Simulation summary

[PET-OMAD-S (machine-learned potential)] rhombohedral Ti7Sn4 (No. 166): cell volume (hexagonal axes) = 607.0 Å³, number of formula units Z = 3
[HSE] Cu2InAlS4 (I-42m): cell volume = 319.8 Å³, number of atoms in the cell = 16